Calculated properties

Formula, Symmetry, Functional, Conventional cell volume (26 atoms) [Å³]
BaAg4Au8, I4/mmm, r2SCAN, 511.4